First-principles data

[r²SCANh] ErPdSb (space group No. 216): volume = 23 Å³ per atom
[r²SCAN+rVV10] Cs2Y6N2Te7 (space group No. 12): energy above hull = 0.0 meV/atom, cohesive energy = 4.99 eV/atom, density = 5.18 g/cm³, formation energy with spin-orbit coupling = -1.766 eV/atom
[MACE-MPA-0 (machine-learned potential)] CaCuPN (space group No. 129): lowest optical phonon at the zone centre (negative if imaginary) = 105.7 cm⁻¹
[PBEsol] CaSc2O4(100) surface (space group No. 227) (remark: may be polar): surface energy = 1.6 J/m²
[r²SCAN] Li2Pb3PuS6 (space group No. 12): mean Bader basin volume (Li) = 4.2 Å³, mean Bader basin volume (Pb) = 24.0 Å³, mean Bader basin volume (Pu) = 18.9 Å³, mean Bader basin volume (S) = 30.6 Å³
[r²SCAN] Mg3Pd4Al7 (space group C2/m): resistivity times mean free path along worst axis = 22.6 ×10⁻¹⁶ Ω m²
[r²SCAN+U] MgCoSiO4 (space group Pnma): calculated band gap = 3.4 eV
[r²SCAN] MoNi2Pt (space group No. 62): volume = 13 Å³ per atom
[r²SCAN] La8P4SeS2 (space group No. 12): transverse speed of sound in a polycrystal = 2.747 km/s, elastic Debye temperature = 296.4 K
[r²SCAN] ordered Ga0.25Al0.75N (space group No. 31), absolute temperature 300 K: median free path (heat carriers) = 550 nm, median speed (heat carriers) = 5.2 km/s, median lifetime (heat carriers) = 93 ps
[r²SCAN] Rh3B2 (space group No. 43): mean interband ε2 from 800 to 2500 nm = 34
[r²SCAN+rVV10 and r²SCAN] TlGaSe2 (space group I4/mcm): strongest infrared line = 212 cm-1, strongest infrared line's intensity = 401 km/mol, total infrared intensity = 856 km/mol, highest polar longitudinal frequency = 259 cm-1
[r²SCAN+SOC] Zn8S4Se3Te (space group Pmm2), neutral Se vacancy (site 1 of 2), 32-atom cell, from the pure elements (remark: doubtful: it includes the strain energy of another functional's geometry): formation energy = 3.8 eV
[r²SCAN] HfCrRh14 (space group P4/mmm): sizes of spin moments (with spin-orbit coupling, Cr) = 2.85 μB
[r²SCAN+D3] amorphous Sb17Se83 (remark: a learned potential made the glass): formation energy = -0.00188 eV/atom
[PET-OMat-S (machine-learned potential)] CoPd4In (space group Cmmm): formation energy = -0.2 eV per atom
[r²SCAN] La8PtSn2 (space group No. 12): formation energy = -0.6 eV per atom
[r²SCAN] CaHf2Zn9 (space group R-3m): quadrupole coupling size (Hf) = 959 MHz, highest NQR line (Hf) = 206 MHz
[r²SCAN] Ti4Ga2AlGe5 (space group No. 119): unscreened plasma energy of free electrons = 2.92 eV, least unscreened plasma energy over polarisations = 1.20 eV, lowest plasmon = 17.61 eV, sunlight absorbed by an opaque piece = 46 %, daylight through a 10 nm film = 19 %, width of hyperbolic range = 0.00 eV
[r²SCAN+rVV10] AgAuBi6 (space group R-3): mean Bader charge (Ag) = -0.26 e, mean Bader charge (Au) = -0.70 e, mean Bader charge (Bi) = 0.16 e
[r²SCAN] Li2CaNpSe4 (space group No. 10): calculated least direct gap = 1.29 eV
[r²SCAN+rVV10] P41212 SiO2(100) on Fm-3m Rh(111) (remark: this method missed its lab check): electronic permittivity of the film along the normal = 2.27
[r²SCAN+rVV10] Sn(100)/HfO2(001) (baddeleyite structure) (remark: this method failed a lab check: a work of adhesion's change between two substrates): work of separation = 0.680 J/m², work of adhesion (at most twice the metal's surface energy) = 0.682 J/m², contact angle = 81.4 degrees
[r²SCAN] huntite CaMg3(CO3)4, absolute temperature 300 K: cubic forces at classical thermal displacements percent of harmonic = 13
[isotropic Eliashberg theory in r²SCAN] Y4CN (space group Imma): superconducting temperature by isotropic Eliashberg theory in r2SCAN, with any correction for spin-orbit coupling = 0.0 K
[r²SCAN+rVV10] AlSBr (space group No. 29): electron mass within layers = 0.85 m_e, electron density of states mass = 4.0 m_e, effective density of conduction states at 300 K = 2e+20 per cm³, distance to the next conduction band = 0.00 eV, hole mass = 3.0 m_e, hole mass within layers = 3.0 m_e
[r²SCAN] ZrIr (space group No. 63): states at Fermi level with spin-orbit coupling = 0.57 per eV per atom, cohesive energy with spin-orbit coupling = 6.92 eV/atom
[r²SCAN+rVV10 shifted to the HSE06 gap] C8H7ClN2 (space group No. 15): onset of direct absorption at 1 per μm = 4.31 eV, calculated onset above band gap = 0.01 eV, onset of direct absorption at 10 per μm = 4.61 eV, direct absorption at 589 nm = 0.00 per μm, efficiency of an ideal solar cell 0.5 μm thick by direct absorption = 0.0 %
[r²SCAN+SOC] TlAuCl2F2 (space group No. 15): valence spin splitting = 0.00 meV, valence spin splitting coefficient α = 0.00 eV Å, conduction spin splitting = 0.00 meV, conduction spin splitting coefficient α = 0.00 eV Å
[r²SCAN] TiMo (space group No. 65): phonon-limited resistivity at 300 K along the best direction in r2SCAN, with any correction for spin-orbit coupling = 18.57 μΩ cm
[r²SCAN+SOC] Ca3EuBr8 (space group R-3m): spin magnetisation = 0.21 T
[PBEsol+D3] NaIBr2 (space group R-3m) (remark: doubtful: it relaxed to a cell whose proportions differ from the given one's by over 8%; without LO-TO splitting): highest zone-center phonon frequency = 195 cm⁻¹